| crystal | space group | case | lab value | method | remark | result |
|---|---|---|---|---|---|---|
| brookite TiO₂ | - | under uniaxial strain of +1.6% in the [001] direction | unstrained TiO2 (brookite, Pbca): band gap 3.2 eV | M05-2X | - | calculated lowest direct band-gap energy E_dir 7.367 eV |
| SrZn6 | Pnma | - | - | DFT-r2SCAN | - | avg. Bader vol. (Sr) 17.6 Å3; avg. Bader vol. (Zn) 17.3 Å3 |
| Ge₄Se₉ | Pca2₁ | P_Se defect, Wyckoff site 4a, x = 0.18, y = 0.54, z = 0.81 | - | DFT-HSE06 | further charges may be stable | (+/-) level relative to the valence band maximum 0.98 eV; (+/-) level's depth below the conduction band minimum 1.38 eV |
| NiTi₂ | Fd3̄m | (100)-oriented surface, a half-occupied layer of Ti termination above 2 Ni | - | DFT-r2SCAN | - | work function φ 3.69 eV |
| La₃CO₂ | P3̄m1 | - | - | DFT-r2SCAN | - | ρλ along the worst axis 35.8 ×10⁻¹⁶ Ω m² |
| MnRuP4 | P2/m | - | - | DFT-PBEsol | - | formation energy -0.62 eV atom⁻¹ |
| InZn₂AgTe₄ | I4̄2m | - | - | r2SCAN+rVV10 and r2SCAN | - | centre of the most intense infrared absorption band 172 cm^-1; integrated intensity of the strongest infrared absorption band 322 km/mol; infrared intensity sum 984 km/mol; max. polar LO freq. 192 cm^-1 |
| MgRh2Si | Fm-3m | - | - | WC | - | cell volume per atom 13.3 A^3/atom |
| BiLa₃O₇ | Cmcm | - | - | DFT-r2SCAN | - | B_0 120 GPa |
| Ga₃CuLa₂ | Pmm2 | - | - | DFT-r2SCAN | - | real part ε_1 of the complex permittivity for 633 nm light 2.5; imaginary relative permittivity (2nk) at 633 nm 11 |
| Ir₂MnNa₂S₆ | C2/m | - | - | DFT-r2SCAN | - | magnitude of the Mn spin magnetic moment with spin-orbit coupling 3.20 μB |
| MnNi14Al | P4/mmm | - | - | DFT-r2SCAN | - | saturation magnetisation μ_0M_s 0.83 T; degree of spin polarisation at the Fermi energy -70 % |